r2SCAN meta-GGA gives Cu<sub>3</sub>Sr<sub>2</sub>O<sub>5</sub> (space group No. 71) a T<sub>ord</sub> (mean field) of 381 K, a θ<sub>CW</sub> of -227 K, a spin-wave bandwidth of 428 meV and a maximum spin wave speed c<sub>max</sub> of 160 km/s.
r2SCAN+rVV10 gives TcTl<sub>2</sub>Br<sub>6</sub> (space group No. 225) a T<sub>ord</sub> (mean field) of 35 K, a θ<sub>CW</sub> of -104 K, a spin-wave bandwidth of 12 meV and a maximum spin wave speed c<sub>max</sub> of 9.3 km/s.
r2SCAN meta-GGA predicts that CaMn2O6 (space group C2/m) has a T<sub>ord</sub> (mean field) of 586 K, a spin-wave bandwidth of 199 meV and a maximum spin wave speed c<sub>max</sub> of 51 km/s.
r2SCAN meta-GGA predicts that Na2Ru2O7 (space group C2/m) has a T<sub>ord</sub> (mean field) of 607 K, a θ<sub>CW</sub> of -547 K, a spin-wave bandwidth of 160 meV and a maximum spin wave speed c<sub>max</sub> of 74 km/s.
r2SCAN meta-GGA gives Al<sub>5</sub>Fe<sub>2</sub>Hf<sub>4</sub> (space group No. 10) a T<sub>ord</sub> (mean field) of 470 K, a θ<sub>CW</sub> of 470 K and a spin-wave bandwidth of 603 meV.
r2SCAN meta-GGA predicts that Ru<sub>2</sub>MnTi<sub>3</sub> (space group No. 123) has a T<sub>ord</sub> (mean field) of 1590 K and a θ<sub>CW</sub> of 1510 K.
r2SCAN meta-GGA gives RhAlO<sub>2</sub> (space group No. 194) a T<sub>ord</sub> (mean field) of 133 K, a θ<sub>CW</sub> of 133 K and a spin-wave bandwidth of 284 meV.
r2SCAN meta-GGA predicts that CoBiBa<sub>2</sub>O<sub>5</sub> (space group No. 36) has a T<sub>ord</sub> (mean field) of 388 K.
r2SCAN+U gives NbCrO<sub>4</sub> (space group No. 12) a T<sub>ord</sub> (mean field) of 72 K, a θ<sub>CW</sub> of 56 K, a spin-wave bandwidth of 21 meV, a maximum spin wave speed c<sub>max</sub> of 2.1 km/s and a spin-wave velocity along the slowest direction of 0.34 km/s.
r2SCAN meta-GGA predicts that CuNi (space group No. 194) has a T<sub>ord</sub> (mean field) of 187 K, a θ<sub>CW</sub> of 152 K and a spin-wave bandwidth of 385 meV.
r2SCAN+U+rVV10 gives CrNaFr<sub>2</sub>Cl<sub>6</sub> (space group No. 225) a T<sub>ord</sub> (mean field) of 1.9 K, a θ<sub>CW</sub> of -5.6 K, a spin-wave bandwidth of 0.65 meV and a maximum spin wave speed c<sub>max</sub> of 0.51 km/s.
r2SCAN+U predicts that MnS<sub>2</sub>O<sub>8</sub> (space group No. 146) has a T<sub>ord</sub> (mean field) of 68 K and a θ<sub>CW</sub> of 57 K.
r2SCAN meta-GGA gives FeOF (space group No. 14) a T<sub>ord</sub> (mean field) of 1150 K, a θ<sub>CW</sub> of -1340 K, a spin-wave bandwidth of 133 meV and a maximum spin wave speed c<sub>max</sub> of 40 km/s.
r2SCAN meta-GGA predicts that TaV2Ga (space group P4/mmm) (remark: The state that began with all its spins parallel has lost its moments, and lies 76 meV per spin above this order in r2SCAN, which is far less than parallel spins do in the model. So its spins don't follow the model, and none of these values can be relied on) has a T<sub>ord</sub> (mean field) of 1290 K, a θ<sub>CW</sub> of -955 K, a spin-wave bandwidth of 496 meV and a maximum spin wave speed c<sub>max</sub> of 140 km/s.
r2SCAN+rVV10 predicts that RaGdAgSe3 (space group Cmcm) has a T<sub>ord</sub> (mean field) of 2.5 K and a θ<sub>CW</sub> of -3.9 K.
r2SCAN meta-GGA predicts that Li1 Mn1 S5 Y2 (space group Cmc2₁) has a T<sub>ord</sub> (mean field) of 299 K, a θ<sub>CW</sub> of -209 K, a spin-wave bandwidth of 44 meV and a maximum spin wave speed c<sub>max</sub> of 23 km/s.